DFT results

r²SCAN+U run on CuMgNiF₆ (copper magnesium nickel fluoride) in No. 102 finished: m*_DOS (electrons) = 7.7 mₑ, conduction band effective density of states N_c at room temperature = 5.3e+20 per cm³, spacing of the two lowest conduction bands in the spin channel of the CBM = 2.81 eV, hole density-of-states effective mass = 44 mₑ, effective density of states for holes at room temperature = 7.4e+21 per cm³, E(VB) − E(VB−1) in the spin channel of the valence-band maximum = 0.64 eV
r²SCAN+rVV10 run on C₁₃H₁₀Cl₂O₃S in No. 2 finished: m*_DOS (electrons) = 7.4 mₑ, conduction band effective density of states N_c at room temperature = 5e+20 per cm³, energy separation to the next conduction band = 0.01 eV, effective mass (holes) = 17 mₑ, hole density-of-states effective mass = 14 mₑ, effective density of states for holes at room temperature = 1.3e+21 per cm³
r2SCAN meta-GGA run on Sr₂ZrTiO₆ (strontium zirconium titanium oxide) in No. 225 finished: m*_DOS (electrons) = 2.3 mₑ, conduction band effective density of states N_c at room temperature = 9e+19 per cm³, energy separation to the next conduction band = 0.00 eV, effective mass (holes) = 1.9 mₑ, hole density-of-states effective mass = 5.5 mₑ, effective density of states for holes at room temperature = 3.3e+20 per cm³
r²SCAN+rVV10 run on CsHgGa₂Br₈ (cesium mercury gallium bromide) in No. 148 finished: m*_DOS (electrons) = 4.0 mₑ, conduction band effective density of states N_c at room temperature = 2e+20 per cm³, spacing of the two lowest conduction bands in the spin channel of the CBM = 2.12 eV, effective mass (holes) = 7.1 mₑ, hole density-of-states effective mass = 7.8 mₑ, effective density of states for holes at room temperature = 5.5e+20 per cm³
r2SCAN meta-GGA run on Na₃TaF₈ (sodium tantalum fluoride) in No. 15 finished: m*_DOS (electrons) = 11 mₑ, conduction band effective density of states N_c at room temperature = 9.1e+20 per cm³, energy separation to the next conduction band = 0.00 eV, effective mass (holes) = 22 mₑ, hole density-of-states effective mass = 17 mₑ, effective density of states for holes at room temperature = 1.8e+21 per cm³
r²SCAN+rVV10 run on C15H14N2O4 in C2/c finished: m*_DOS (electrons) = 7.7 mₑ, conduction band effective density of states N_c at room temperature = 5.4e+20 per cm³, energy separation to the next conduction band = 0.00 eV, effective mass (holes) = 8.8 mₑ, hole density-of-states effective mass = 8.0 mₑ, effective density of states for holes at room temperature = 5.6e+20 per cm³
r2SCAN meta-GGA run on thenardite (Na₂SO₄) finished: m*_DOS (electrons) = 0.53 mₑ, conduction band effective density of states N_c at room temperature = 9.7e+18 per cm³, energy separation to the next conduction band = 2.81 eV, effective mass (holes) = 6.6 mₑ, hole density-of-states effective mass = 13 mₑ, effective density of states for holes at room temperature = 1.1e+21 per cm³
r²SCAN+rVV10 run on C₁₀H₁₀Cl₄CuN₂S in No. 2 finished: m*_DOS (electrons) = 15 mₑ, conduction band effective density of states N_c at room temperature = 1.5e+21 per cm³, spacing of the two lowest conduction bands in the spin channel of the CBM = 0.90 eV, effective mass (holes) = 42 mₑ, hole density-of-states effective mass = 14 mₑ, effective density of states for holes at room temperature = 1.3e+21 per cm³
r2SCAN meta-GGA run on Ba2IrNbO6 in Fm-3m finished: m*_DOS (electrons) = 3.8 mₑ, conduction band effective density of states N_c at room temperature = 1.8e+20 per cm³, energy separation to the next conduction band = 0.00 eV, effective mass (holes) = 1.9 mₑ, hole density-of-states effective mass = 11 mₑ, effective density of states for holes at room temperature = 9.1e+20 per cm³
r²SCAN+rVV10 run on CsIn₂AcBr₆ (cesium indium actinium bromide) in No. 146 finished: m*_DOS (electrons) = 3.6 mₑ, conduction band effective density of states N_c at room temperature = 1.7e+20 per cm³, energy separation to the next conduction band = 0.14 eV, effective mass (holes) = 3.0 mₑ, hole density-of-states effective mass = 3.2 mₑ, effective density of states for holes at room temperature = 1.4e+20 per cm³
r²SCAN+rVV10 run on C₂₆H₃₉Cl₂N₂O₄Y in No. 5 finished: m*_DOS (electrons) = 16 mₑ, conduction band effective density of states N_c at room temperature = 1.7e+21 per cm³, energy separation to the next conduction band = 0.40 eV, hole density-of-states effective mass = 14 mₑ, effective density of states for holes at room temperature = 1.4e+21 per cm³, VB1–VB2 splitting = 0.44 eV
r2SCAN meta-GGA run on Li₂DyTmSe₄ (lithium dysprosium thulium selenide) in No. 10 finished: m*_DOS (electrons) = 0.93 mₑ, conduction band effective density of states N_c at room temperature = 2.3e+19 per cm³, energy separation to the next conduction band = 0.02 eV, effective mass (holes) = 0.77 mₑ, hole density-of-states effective mass = 2.2 mₑ, effective density of states for holes at room temperature = 8.2e+19 per cm³
r2SCAN meta-GGA run on LiAc₂TaS₆ (lithium actinium tantalum sulfide) in No. 148 finished: m*_DOS (electrons) = 2.7 mₑ, conduction band effective density of states N_c at room temperature = 1.1e+20 per cm³, energy separation to the next conduction band = 0.12 eV, effective mass (holes) = 0.50 mₑ, hole density-of-states effective mass = 0.54 mₑ, effective density of states for holes at room temperature = 1e+19 per cm³
r²SCAN+U run on CsVMo₂O₈ (cesium vanadium molybdenum oxide) in No. 164 finished: m*_DOS (electrons) = 12 mₑ, conduction band effective density of states N_c at room temperature = 1.1e+21 per cm³, spacing of the two lowest conduction bands in the spin channel of the CBM = 0.75 eV, effective mass (holes) = 5.9 mₑ, hole density-of-states effective mass = 10 mₑ, effective density of states for holes at room temperature = 8e+20 per cm³
r²SCAN+rVV10 run on BiInSeS₂ in No. 11 finished: m*_DOS (electrons) = 0.52 mₑ, conduction band effective density of states N_c at room temperature = 9.4e+18 per cm³, energy separation to the next conduction band = 0.20 eV, effective mass (holes) = 1.2 mₑ, hole density-of-states effective mass = 4.3 mₑ, effective density of states for holes at room temperature = 2.2e+20 per cm³
r²SCAN+rVV10 run on C₁₀H₁₁N₃OS in No. 2 finished: m*_DOS (electrons) = 10 mₑ, conduction band effective density of states N_c at room temperature = 8.3e+20 per cm³, energy separation to the next conduction band = 0.39 eV, effective mass (holes) = 19 mₑ, hole density-of-states effective mass = 16 mₑ, effective density of states for holes at room temperature = 1.6e+21 per cm³
r²SCAN+rVV10 run on Mg₇SBr₁₂ in No. 148 finished: m*_DOS (electrons) = 0.31 mₑ, conduction band effective density of states N_c at room temperature = 4.3e+18 per cm³, energy separation to the next conduction band = 0.83 eV, effective mass (holes) = 5.5 mₑ, hole density-of-states effective mass = 8.5 mₑ, effective density of states for holes at room temperature = 6.2e+20 per cm³
r²SCAN+rVV10 run on BiSbTeSe₂ in No. 160 finished: m*_DOS (electrons) = 0.24 mₑ, conduction band effective density of states N_c at room temperature = 3e+18 per cm³, energy separation to the next conduction band = 0.58 eV, effective mass (holes) = 0.37 mₑ, hole density-of-states effective mass = 0.46 mₑ, effective density of states for holes at room temperature = 7.9e+18 per cm³
r2SCAN meta-GGA run on BiCuO(AsO4) in P-1 finished: m*_DOS (electrons) = 7.8 mₑ, conduction band effective density of states N_c at room temperature = 5.5e+20 per cm³, spacing of the two lowest conduction bands in the spin channel of the CBM = 0.01 eV, effective mass (holes) = 16 mₑ, hole density-of-states effective mass = 10 mₑ, effective density of states for holes at room temperature = 8.4e+20 per cm³
r2SCAN meta-GGA run on KAlMo₂O₈ (potassium aluminum molybdenum oxide) in No. 164 finished: m*_DOS (electrons) = 14 mₑ, conduction band effective density of states N_c at room temperature = 1.3e+21 per cm³, energy separation to the next conduction band = 0.00 eV, effective mass (holes) = 3.0 mₑ, hole density-of-states effective mass = 5.2 mₑ, effective density of states for holes at room temperature = 3e+20 per cm³
r²SCAN+rVV10 run on C₁₁H₁₆ClNO₃ in No. 2 finished: m*_DOS (electrons) = 16 mₑ, conduction band effective density of states N_c at room temperature = 1.6e+21 per cm³, energy separation to the next conduction band = 0.00 eV, effective mass (holes) = 6.1 mₑ, hole density-of-states effective mass = 6.6 mₑ, effective density of states for holes at room temperature = 4.2e+20 per cm³
r²SCAN+rVV10 run on GdAg₃Br₆ (gadolinium silver bromide) in No. 5 finished: m*_DOS (electrons) = 32 mₑ, conduction band effective density of states N_c at room temperature = 4.6e+21 per cm³, spacing of the two lowest conduction bands in the spin channel of the CBM = 0.05 eV, absolute energy difference between the majority- and minority-spin conduction band edges = 0.35 eV, effective mass (holes) = 1.4 mₑ, hole density-of-states effective mass = 3.0 mₑ
r²SCAN+rVV10 run on CsRb₂ZrCl₈ (cesium rubidium zirconium chloride) in No. 10 finished: m*_DOS (electrons) = 4.5 mₑ, conduction band effective density of states N_c at room temperature = 2.4e+20 per cm³, spacing of the two lowest conduction bands in the spin channel of the CBM = 2.06 eV, effective mass (holes) = 0.31 mₑ, hole density-of-states effective mass = 4.2 mₑ, effective density of states for holes at room temperature = 2.2e+20 per cm³
r²SCAN+rVV10 run on C₁₅H₁₅NO₅ in No. 2 finished: m*_DOS (electrons) = 8.5 mₑ, conduction band effective density of states N_c at room temperature = 6.3e+20 per cm³, energy separation to the next conduction band = 0.01 eV, effective mass (holes) = 5.3 mₑ, hole density-of-states effective mass = 5.1 mₑ, effective density of states for holes at room temperature = 2.9e+20 per cm³
r²SCAN+rVV10 run on SbF₃ in No. 12 finished: m*_DOS (electrons) = 1.2 mₑ, conduction band effective density of states N_c at room temperature = 3.2e+19 per cm³, energy separation to the next conduction band = 1.22 eV, effective mass (holes) = 3.6 mₑ, hole density-of-states effective mass = 5.4 mₑ, effective density of states for holes at room temperature = 3.1e+20 per cm³
r2SCAN meta-GGA run on Sc₂S₃ (scandium sulfide) in No. 12 finished: m*_DOS (electrons) = 0.87 mₑ, conduction band effective density of states N_c at room temperature = 2e+19 per cm³, energy separation to the next conduction band = 0.62 eV, effective mass (holes) = 0.75 mₑ, hole density-of-states effective mass = 0.99 mₑ, effective density of states for holes at room temperature = 2.5e+19 per cm³
r²SCAN+rVV10 run on C₂H₆N₂O₂ in No. 14 finished: m*_DOS (electrons) = 2.5 mₑ, conduction band effective density of states N_c at room temperature = 9.7e+19 per cm³, energy separation to the next conduction band = 0.15 eV, effective mass (holes) = 4.2 mₑ, hole density-of-states effective mass = 4.8 mₑ, effective density of states for holes at room temperature = 2.6e+20 per cm³
r2SCAN meta-GGA run on NaMgRhF₆ (sodium magnesium rhodium fluoride) in No. 163 finished: m*_DOS (electrons) = 33 mₑ, conduction band effective density of states N_c at room temperature = 4.8e+21 per cm³, energy separation to the next conduction band = 0.00 eV, effective mass (holes) = 45 mₑ, hole density-of-states effective mass = 45 mₑ, effective density of states for holes at room temperature = 7.6e+21 per cm³
r²SCAN+rVV10 run on NaNdSe2 in R-3m finished: m*_DOS (electrons) = 1.2 mₑ, conduction band effective density of states N_c at room temperature = 3.4e+19 per cm³, energy separation to the next conduction band = 2.41 eV, effective mass (holes) = 1.1 mₑ, hole density-of-states effective mass = 3.3 mₑ, effective density of states for holes at room temperature = 1.5e+20 per cm³
r²SCAN+U+rVV10 run on CsLiFe₂Cl₆ (cesium lithium iron chloride) in No. 1 finished: m*_DOS (electrons) = 16 mₑ, conduction band effective density of states N_c at room temperature = 1.6e+21 per cm³, spacing of the two lowest conduction bands in the spin channel of the CBM = 0.02 eV, effective mass (holes) = 13 mₑ, hole density-of-states effective mass = 7.8 mₑ, effective density of states for holes at room temperature = 5.4e+20 per cm³
r²SCAN+rVV10 run on Tl2TcI4Cl2 in C2/m finished: m*_DOS (electrons) = 1.2 mₑ, conduction band effective density of states N_c at room temperature = 3.1e+19 per cm³, spacing of the two lowest conduction bands in the spin channel of the CBM = 0.36 eV, effective mass (holes) = 0.88 mₑ, hole density-of-states effective mass = 1.6 mₑ, effective density of states for holes at room temperature = 5.3e+19 per cm³
r2SCAN meta-GGA run on LiTl(NO₃)₂ in No. 15 finished: m*_DOS (electrons) = 4.3 mₑ, conduction band effective density of states N_c at room temperature = 2.2e+20 per cm³, energy separation to the next conduction band = 0.02 eV, effective mass (holes) = 4.7 mₑ, hole density-of-states effective mass = 6.9 mₑ, effective density of states for holes at room temperature = 4.5e+20 per cm³